Calculations on tetragonal Fe2 Y3 Zn1 (No. 123) with r2SCAN (remark: doubtful: it relaxed to a cell whose proportions differ from the given one's by over 8%) yield a unit-cell volume (6 atoms) of 130.6 Å³. Calculations on NaTaO3 (R3c) with r2SCAN yield a unit cell volume (hexagonal axes) of 355.0 Å³ and a number of atoms in the cell of 30. Calculations on RhPd2In6 (P-3m1) with r2SCAN yield a unit cell volume of 193.9 Å³ and a number of atoms in the cell of 9. Calculations on diamond cubic silicon with RPBE yield a unit-cell volume (8 atoms) of 167.8 Å³ and a volume per atom of 20.97 Å³. With r2SCAN, we obtain for tetragonal O4 Tc1 Ti1 (No. 113) a unit cell volume of 129.0 Å³, a number of formula units Z of 2 and a volume per atom of 10.75 Å³. With PBEsol+D3(BJ), we obtain for rhombohedral Hg7 S4 Se3 (No. 160) a cell volume (hexagonal axes) of 1081 Å³ and a number of atoms in the cell of 42. With optB88-vdW, we obtain for monoclinic Ba1 P2 Ti1 (No. 12) a conventional cell volume (Z = 2) of 184.2 Å³. With PBEsol, we obtain for hexagonal Al1 Be1 Y1 (No. 187) a conventional cell volume (Z = 1) of 55.56 Å³ and a volume per atom of 18.52 Å³. With PET-OMAD-S+D3(BJ) (machine-learned potential), we obtain for LaYO3 (P3m1) a unit cell volume (Z = 1) of 72.67 Å³. Calculations on tetragonal Ni2 Sn3 Sr12 (No. 139) with r2SCAN yield a cell volume V of 1266 Å³ and a number of formula units Z of 2. Calculations on cubic Ir1 Rh7 (No. 225) with PET-MAD-S 1.6 (machine-learned potential) yield a unit cell volume (32 atoms) of 441.8 Å³. Calculations on orthorhombic Ba2 Ca1 F6 (No. 71) with r2SCAN yield a volume of the unit cell (Z = 2) of 315.9 Å³ and a volume per atom of 17.55 Å³. Calculations on wolframite-type ScNbO4 (P2/c) with r2SCAN+D3(BJ) yield a unit cell volume of 138.4 Å³, a number of formula units Z of 2 and a volume per atom of 11.53 Å³. Calculations on Ag2Au (Immm) with rSCAN yield a volume of the unit cell of 103.9 Å³ and a number of atoms in the cell of 6. With PBEsol, we obtain for orthorhombic Cd1 Mo1 O5 Sr2 (No. 71) a unit-cell volume of 282.7 Å³ and a number of atoms in the cell of 18. Calculations on cubic zinc selenide with PBEsol yield a unit cell volume (Z = 4) of 179.3 Å³.